Simulation summary

We ran DFT (r2SCAN) on Ca₃YPd₈ (No. 160) and found that its states at the Fermi level per eV per atom of its element (Ca 3d) is 0.28, its states at the Fermi level per eV per atom of its element (Y 4d) is 0.85 and its states at the Fermi level per eV per atom of its element (Pd 4d) is 0.48.
We ran DFT (r2SCAN) on Rh₅Al₂As (No. 55) and found that its states at the Fermi level per eV per atom of its element (Rh 4d) is 1.00, its states at the Fermi level per eV per atom of its element (Al 3p) is 0.065, its states at the Fermi level per eV per atom of its element (As 4s) is 0.025 and its states at the Fermi level per eV per atom of its element (As 4p) is 0.15.